BiS₃ (space group R3m) by PET-OMat-S (machine-learned potential) (remark: doubtful: it relaxed to a cell whose proportions differ from the given one's by over 8%) → conventional cell volume (hexagonal axes, Z = 3) 337.1 Å³
V3Ta2WC6 (space group P4mm) by HSE → unit cell volume 118.7 Å³, number of atoms in the cell 12